Computed values

According to DFT-HSE06, Ti$_{2}$O(AsO$_{4}$)$_{2}$·H$_{2}$O (C2, no. 5) has a computed band gap E$_{g}$ of 4.95 eV.